Simulation summary

## non-crystalline B2O3-P2O5-SiO2 (34.7 mol% SiO2 and 21.5 mol% P2O5, balance B2O3)
r2SCAN+rVV10 results
remark: a learned potential made the glass
Cahill-Pohl minimum thermal conductivity at 300 K: 0.98 W/m·K
high-T Cahill-Watson-Pohl minimum thermal conductivity: 1.1 W/m·K
v_L: 4.98 km/s
transverse sound speed c_T: 2.93 km/s

## non-crystalline Al2O3-P2O5-B2O3 (27 mol% P2O5 and 21 mol% B2O3, balance Al2O3)
r2SCAN+rVV10 results
remark: a learned potential made the glass
Cahill-Pohl minimum thermal conductivity at 300 K: 1.1 W/m·K
high-T Cahill-Watson-Pohl minimum thermal conductivity: 1.3 W/m·K
v_L: 6.08 km/s
transverse sound speed c_T: 3.44 km/s

## amorphous Ta64Si23Hf13 oxide
r2SCAN+rVV10 results
remark: a learned potential made the glass
Cahill-Pohl minimum thermal conductivity at 300 K: 0.74 W/m·K
high-T Cahill-Watson-Pohl minimum thermal conductivity: 0.79 W/m·K
v_L: 3.77 km/s
transverse sound speed c_T: 2.21 km/s

## amorphous In68Si26Al6 oxide
r2SCAN+rVV10 results
remark: a learned potential made the glass
Cahill-Pohl minimum thermal conductivity at 300 K: 0.90 W/m·K
high-T Cahill-Watson-Pohl minimum thermal conductivity: 1.0 W/m·K
v_L: 4.98 km/s
transverse sound speed c_T: 2.48 km/s